Compound; Symmetry; System; Theory; Remark; Result
trigonal Bi2Mg2Ca; P-3m1, #164; -; HSE06; -; formation energy -0.7 eV per atom
Cs3NdCr3O12; C2/c; -; r2SCAN; -; "electron density of states mass 21 m_e; effective density of conduction states at 300 K 2.4e+21 per cm³; distance to the next conduction band 0.00 eV; hole density of states mass 15 m_e; effective density of valence states at 300 K 1.4e+21 per cm³; distance to the next valence band 0.00 eV"
monoclinic UCu2Na2Se4; C2/m, #12; -; r2SCAN; -; distance to the next valence band of its spin 0.34 eV
I4/mcm Ta2B(101) on Pm-3m YMg(100); -; -; r2SCAN+rVV10; -; "work of separation 3.54 J/m²; shortest distance across 2.52 Å; contact potential 0.64 eV"
In2TeSe; P-6m2; -; r2SCAN+rVV10; -; distance to the next valence band 0.42 eV
Ba2CoTeO6; C2/m; -; r2SCAN+U shifted to the HSE06 gap; -; "onset of direct absorption at 1 per μm 4.10 eV; theoretical onset above band gap 0.73 eV; onset of direct absorption at 10 per μm 4.69 eV; direct absorption at 589 nm 0.00 per μm; efficiency of an ideal solar cell 0.5 μm thick by direct absorption 0.2 %"
CoGa(110) (Pm-3m)/CaS(100) (Fm-3m) stack; -; -; r2SCAN+rVV10; this method failed a lab check: work of separation; work of separation 0.747 J/m²
PdSe2O5; C2/c; holes; r2SCAN+SOC; The undoped crystal's own electrons and holes change the coefficient by 10 μV/K or more up to 10¹⁸ per cm³ at 900 K, and the second set's often at heavier doping and lower temperature too. Those values hang on the gap, and on giving electrons and holes the same relaxation time. r2SCAN usually makes a gap too narrow. HSE06 gives these bands a gap of 2.84 eV; "Seebeck coefficient at 300 K (doping 1e+18 per cm³) 716 μV/K; Seebeck coefficient at 300 K (doping 1e+19 per cm³) 518 μV/K; Seebeck coefficient at 300 K (doping 1e+20 per cm³) 320 μV/K; Seebeck coefficient at 300 K (doping 1e+21 per cm³) 126 μV/K"